Simulation summary

| compound | symmetry | method | result | expt. |
|---|---|---|---|---|
| Sr3Rh7B2 | R-3m, rhombohedral | r2SCAN | shear modulus 50.2 GPa; Young's modulus 133 GPa; Poisson ratio 0.33; density 8.42 g/cm³; hydrostatic bulk modulus 127 GPa; universal anisotropy index 0.56 | - |
| YAgSn2Se4 | P2/m, monoclinic | r2SCAN+rVV10 | shear modulus 26.1 GPa; Young's modulus 68.7 GPa; Poisson ratio 0.32; density 6.12 g/cm³; hydrostatic bulk modulus 61.8 GPa; universal anisotropy index 1.3 | - |
| Mg2Pt3Ge | P63/mmc | r2SCAN | shear modulus 56.8 GPa; Young's modulus 152 GPa; Poisson ratio 0.34; density 11.8 g/cm³; hydrostatic bulk modulus 158 GPa; universal anisotropy index 2.6 | - |
| NbNi2S3 | P21/m, monoclinic | r2SCAN+rVV10 | shear modulus 26.7 GPa; Young's modulus 67.9 GPa; Poisson ratio 0.27; density 4.98 g/cm³; hydrostatic bulk modulus 36.2 GPa; universal anisotropy index 5.5 | - |
| CaYPd4Ga2 | P-6m2, hexagonal | r2SCAN | shear modulus 33.5 GPa; Young's modulus 89.1 GPa; Poisson ratio 0.33; density 7.61 g/cm³; hydrostatic bulk modulus 83.1 GPa; universal anisotropy index 0.19 | - |
| MgInSb | Pnma, orthorhombic | r2SCAN+rVV10 | shear modulus 20.4 GPa; Young's modulus 51.6 GPa; Poisson ratio 0.26; density 5.20 g/cm³; hydrostatic bulk modulus 36.3 GPa; universal anisotropy index 0.50 | - |
| Y4MgAg2Au | R-3m, rhombohedral | r2SCAN | shear modulus 26.3 GPa; Young's modulus 69.7 GPa; Poisson ratio 0.33; density 6.73 g/cm³; hydrostatic bulk modulus 67.4 GPa; universal anisotropy index 0.21 | - |
| CrSbF10 | P21/c, monoclinic | r2SCAN+U+rVV10 | shear modulus 12.2 GPa; Young's modulus 29.6 GPa; Poisson ratio 0.22; density 3.91 g/cm³; hydrostatic bulk modulus 17.1 GPa; universal anisotropy index 0.51 | - |
| Pd6Hg2B | Fm-3m, cubic | r2SCAN | shear modulus 39 GPa; Young's modulus 108 GPa | - |
| TiP-type HfP | P63/mmc | r2SCAN | shear modulus 90 GPa; Young's modulus 226 GPa | - |
| bismuth orthosilicate (Bi4Si3O12) | I-43d, cubic | r2SCAN+rVV10 | shear modulus 58 GPa; Young's modulus 137 GPa | - |
| KSn2(PO4)3 | R-3c, rhombohedral | r2SCAN | shear modulus 50.3 GPa; Young's modulus 134 GPa; Poisson ratio 0.33; density 3.73 g/cm³; hydrostatic bulk modulus 131 GPa; universal anisotropy index 0.63 | KSn2(PO4)3 (NASICON type, R-3): density 3.9443 g/cm³ (single crystal, 298 K, X-ray density, single-crystal X-ray diffraction) |
| YMn3O5 | P63/mmc, hexagonal | r2SCAN | shear modulus 46 GPa; Young's modulus 125 GPa | - |
| Mn2Ni5Ge | Pbam | r2SCAN | shear modulus 79 GPa; Young's modulus 206 GPa | - |
| Cd3TeS2 | Fdd2, orthorhombic | r2SCAN+rVV10 | shear modulus 15 GPa; Young's modulus 42 GPa | - |
| Ir3Cu | R-3m | r2SCAN | shear modulus 167 GPa; Young's modulus 425 GPa; Poisson ratio 0.27; density 19.4 g/cm³; hydrostatic bulk modulus 311 GPa; universal anisotropy index 0.53 | - |
| C2H2N10Rb2 | P21/c, monoclinic | r2SCAN+rVV10 | shear modulus 10.1 GPa; Young's modulus 26.6 GPa; Poisson ratio 0.31; density 2.77 g/cm³; hydrostatic bulk modulus 21.7 GPa; universal anisotropy index 1.1 | - |
| copper cadmium germanium selenide (Cu2CdGeSe4) | Pc, monoclinic | r2SCAN | shear modulus 24.4 GPa; Young's modulus 64.8 GPa; Poisson ratio 0.33; density 5.63 g/cm³; hydrostatic bulk modulus 62.4 GPa; universal anisotropy index 0.29 | Cu2CdGeSe4 (stannite, I-42m): density 5.707 g/cm³ (300 K, X-ray) |
| Mg5VO6 | P2/m, monoclinic | r2SCAN+U | shear modulus 130 GPa; Young's modulus 310 GPa | - |
| MoRu7 | P-6m2, hexagonal | r2SCAN | shear modulus 196 GPa; Young's modulus 490 GPa | - |
| Cu3Ga3Al | P-3m1, trigonal | PBEsol | shear modulus 37 GPa; Young's modulus 99 GPa | - |
| La2Pd2Ag3 | C2/m, monoclinic | r2SCAN | shear modulus 23.1 GPa; Young's modulus 63.3 GPa; Poisson ratio 0.37; density 8.74 g/cm³; hydrostatic bulk modulus 81.7 GPa; universal anisotropy index 0.93 | - |
| C11H10Cl2CuIN2S2 | P-1, triclinic | r2SCAN+rVV10 | shear modulus 4.5 GPa; Young's modulus 12.0 GPa; Poisson ratio 0.33; density 2.09 g/cm³; hydrostatic bulk modulus 11.2 GPa; universal anisotropy index 5.4 | - |
| MoSiP3O11 | R-3c, rhombohedral | r2SCAN+U | shear modulus 31.2 GPa; Young's modulus 76.4 GPa; Poisson ratio 0.22; density 3.14 g/cm³; hydrostatic bulk modulus 43.7 GPa; universal anisotropy index 0.54 | - |
| CoNi2CuN | P4/mmm, tetragonal | r2SCAN | shear modulus 79.8 GPa; Young's modulus 213 GPa; Poisson ratio 0.33; density 8.23 g/cm³; hydrostatic bulk modulus 214 GPa; universal anisotropy index 1.3 | - |
| LiMoP2O7 | P21 | r2SCAN+U | shear modulus 42 GPa; Young's modulus 104 GPa | - |
| NASICON-type Na3Sc2(PO4)3 | Cc, monoclinic | r2SCAN | shear modulus 47.2 GPa; Young's modulus 120 GPa; Poisson ratio 0.27; density 2.82 g/cm³; hydrostatic bulk modulus 85.7 GPa; universal anisotropy index 0.58 | Na3Sc2(PO4)3 (monoclinic): density 2.81 g/cm³ |
| Ba4SbPO | I4mm, tetragonal | r2SCAN+rVV10 | shear modulus 19.8 GPa; Young's modulus 50.9 GPa; Poisson ratio 0.29; density 5.01 g/cm³; hydrostatic bulk modulus 39.9 GPa; universal anisotropy index 0.09 | - |
| CuAu6Al2 | Fmmm, orthorhombic | r2SCAN | shear modulus 21.8 GPa; Young's modulus 62.4 GPa; Poisson ratio 0.43; density 14.9 g/cm³; hydrostatic bulk modulus 144 GPa; universal anisotropy index 4.1 | - |
| TaMnIr2 | P4/mmm | r2SCAN | shear modulus 119 GPa; Young's modulus 308 GPa; Poisson ratio 0.29; density 17.4 g/cm³; hydrostatic bulk modulus 243 GPa; universal anisotropy index 0.44 | - |
| RhIrZn6 | Pmm2, orthorhombic | r2SCAN | shear modulus 45.4 GPa; Young's modulus 124 GPa; Poisson ratio 0.36; density 10.5 g/cm³; hydrostatic bulk modulus 149 GPa; universal anisotropy index 1.3 | - |
| K2Ca2(CO3)3 | R3, rhombohedral | r2SCAN | shear modulus 19.6 GPa; Young's modulus 52.1 GPa; Poisson ratio 0.33; density 2.67 g/cm³; hydrostatic bulk modulus 49.9 GPa; universal anisotropy index 0.62 | - |